{"formula": "GeNi", "sg": "P6_3/mmc", "xc": "PBE", "cell volume (Z = 2) [Å³]": 56.95}
{"formula": "KAlGeO4", "sg": "P63", "xc": "r2SCAN", "cell volume [Å³]": 214.5, "number of formula units Z": 2}